r²SCAN run on AlCo4Fe (P3m1) (remark: 71% if the elements aren't told apart) finished: share of the equilibrium shape on its main form of face = 39 %
r²SCAN run on Y8O10(O2)F2 (Cm) finished: share of the equilibrium shape on its main form of face = 62 %